HfAs₈O₁₈ (C2/c, no. 15), O-site N, site 8f at 0.05 0.46 0.15, in the growth that favours it most by r²SCAN with HSE06 band edges => formation energy with Fermi level at valence band top (charge +1) 3.17 eV, formation energy with Fermi level at valence band top (charge 0) 4.39 eV, formation energy with Fermi level at valence band top (charge -1) 6.05 eV
Au₂(SeO₃)₂(SeO₄) (Cmc2₁, no. 36), Au-site Co, in equilibrium with the phases into which the crystal would decompose by r²SCAN+rVV10 with HSE06 band edges => formation energy with Fermi level at valence band top (charge +1) 0.24 eV, formation energy with Fermi level at valence band top (charge 0) 0.97 eV, formation energy with Fermi level at valence band top (charge -1) 3.33 eV
monoclinic ZrO2 (P21/c), Ni on Zr's site, in the growth that favours it most by r²SCAN with HSE06 band edges => formation energy with Fermi level at valence band top (charge +1) 2.36 eV, formation energy with Fermi level at valence band top (charge 0) 2.90 eV, formation energy with Fermi level at valence band top (charge -1) 4.43 eV, formation energy with Fermi level at valence band top (charge -2) 6.30 eV, formation energy with Fermi level at valence band top (charge -3) 11.68 eV
Ag₂Al₂Te₃S (C2, no. 5), Te on the S site, in the growth that favours it most by r²SCAN+rVV10 with HSE06 band edges (remark: Its formation energy is below zero at every Fermi level, so either the crystal takes up this defect in bulk, or a competing phase that would limit it isn't listed) => formation energy with Fermi level at valence band top (charge +2) 0.54 eV, formation energy with Fermi level at valence band top (charge +1) 0.05 eV, formation energy with Fermi level at valence band top (charge 0) -0.16 eV